DFT results

r²SCAN run on Sc3RhO6 (space group R-3) finished: tensile strain at the peak stress = 16 %, ideal tensile strength along c = 24.2 GPa